DFT (LDA) gives Na4H3I (Pm-3m, #221) a ΔH_f of -0.46 eV per atom. PET-OMAD-S (machine-learned potential) predicts that Y2LuB6 (R-3m, #166) has a ΔH_f of -0.62 eV per atom. DFT (PBE) predicts that Ir6Ga2B (I4/m) has a ΔH_f of -0.18 eV per atom. DFT (PBE) predicts that Hg2Ge2B4O11 (P1, #1) has a ΔH_f of -1.79 eV per atom. r2SCAN+rVV10 gives HfS2 (P42/mnm, #136) a ΔH_f of -1.70 eV per atom. r2SCAN+rVV10 predicts that VPtAl (F-43m) has a ΔH_f of -0.60 eV per atom. DFT (r2SCAN) gives YPaB8 (Cmmm, #65) a ΔH_f of -0.64 eV per atom. DFT (r2SCAN) gives CsTaO3 (Cmcm) a ΔH_f of -2.64 eV per atom.